First-principles data

Crystal  Symmetry  Case  Functional  Remark  Transition level above valence band (-1/-2) [eV]  Transition level below conduction band (-1/-2) [eV]
Cu2SiSe3  Cc  Cu on Si's site  DD-RSH-CAM  further charges may be stable  0.87  0.92